{"compound": "hexagonal CdO", "space_group": "P63mc, #186", "method": "vdW-DF3-opt2", "cell volume [Å³]": 132.9, "number of atoms in the cell": 8}
{"compound": "YGaO3", "space_group": "P63/mmc", "method": "DFT (PBEsol)", "conventional cell volume [Å³]": 122.8, "number of formula units Z": 2}
{"compound": "monoclinic MnO5RhSe", "space_group": "P21/c, #14", "method": "r2SCAN+U+rVV10", "unit-cell volume (Z = 4) [Å³]": 360.3}
{"compound": "Lu2N", "space_group": "P63mc", "method": "r2SCAN meta-GGA", "unit-cell volume (Z = 2) [Å³]": 112.9}
{"compound": "monoclinic C12H17OP", "space_group": "P21, #4", "method": "r2SCAN+rVV10", "volume of the conventional unit cell (Z = 2) [Å³]": 533.2}
{"compound": "hexagonal CoMoP", "space_group": "P-62m, #189", "method": "DFT (PBEsol)", "unit cell volume [Å³]": 106.4, "number of atoms in the cell": 9}
{"compound": "orthorhombic C4H6ClN3O5", "space_group": "Pca21, #29", "method": "r2SCAN+rVV10", "cell volume V (Z = 4) [Å³]": 736.4}
{"compound": "tetragonal O6PbSn2Sr", "space_group": "P4/mmm, #123", "method": "DFT-LDA", "cell volume (10 atoms) [Å³]": 130.6}
{"compound": "tetragonal Br3CsSn", "method": "revTPSS", "volume of the conventional unit cell (10 atoms) [Å³]": 396.2}
{"compound": "rhombohedral Al3AsIn2Sb4", "space_group": "R3m, #160", "method": "r2SCAN+rVV10", "unit cell volume (hexagonal axes, 30 atoms) [Å³]": 902.9, "volume per atom [Å³]": 30.10}
{"compound": "rhombohedral HfO6SiZn2", "space_group": "R3, #146", "method": "HSE06 hybrid DFT", "unit-cell volume (hexagonal axes, Z = 3) [Å³]": 297.5}
{"compound": "orthorhombic Ba2In2Se5", "space_group": "Pbca, #61", "method": "BLYP", "unit cell volume (72 atoms) [Å³]": 2516, "volume per atom [Å³]": 34.94}
{"compound": "hexagonal Cu2Li3Zr3", "space_group": "P-62m, #189", "method": "PET-OMAD-S (machine-learned potential)", "unit-cell volume (Z = 1) [Å³]": 144.6, "volume per atom [Å³]": 18.08}
{"compound": "tetragonal Ru2ScTi", "space_group": "P4/mmm, #123", "method": "PET-OMAD-S (machine-learned potential)", "unit-cell volume [Å³]": 59.48, "number of formula units Z": 1}
{"compound": "hexagonal AgLaMg", "space_group": "P-62m, #189", "method": "r2SCAN meta-GGA", "volume of the conventional unit cell [Å³]": 235.6, "number of atoms in the cell": 9}
{"compound": "tetragonal Au2CaSn2", "space_group": "I4/mmm, #139", "method": "PET-OMat-S (machine-learned potential)", "volume of the conventional unit cell (Z = 2) [Å³]": 256.1}
{"compound": "Ag2Au3Ge", "space_group": "P21/m", "method": "r2SCAN meta-GGA", "unit-cell volume [Å³]": 211.7, "number of atoms in the cell": 12}
{"compound": "tetragonal PdSbZr4", "space_group": "I422, #97", "method": "r2SCAN meta-GGA", "unit cell volume (12 atoms) [Å³]": 258.1}
{"compound": "PbHgTe2", "space_group": "P-4m2", "method": "MACE-MPA-0 (machine-learned potential)", "conventional cell volume (Z = 1) [Å³]": 173.0, "volume per atom [Å³]": 43.25}
{"compound": "Mg2Mn3ReO8", "space_group": "C2/m", "method": "r2SCAN meta-GGA", "cell volume [Å³]": 315.0, "number of formula units Z": 2}
{"compound": "Ga7AlP8", "space_group": "P-4m2", "method": "GFN1-xTB (tight binding)", "unit cell volume [Å³]": 358.3, "number of formula units Z": 1, "volume per atom [Å³]": 22.39}
{"compound": "GaAlB2N4", "space_group": "R3m", "method": "PET-OMAD-S (machine-learned potential)", "unit cell volume (hexagonal axes) [Å³]": 200.4, "number of atoms in the cell": 24}
{"compound": "orthorhombic Mo12NiSi3", "space_group": "Pmmm, #47", "method": "r2SCAN meta-GGA", "unit cell volume (16 atoms) [Å³]": 232.2, "volume per atom [Å³]": 14.51}
{"compound": "orthorhombic F3Fe2O", "space_group": "Cmcm, #63", "method": "r2SCAN+U", "unit cell volume [Å³]": 277.7, "number of formula units Z": 4, "volume per atom [Å³]": 11.57}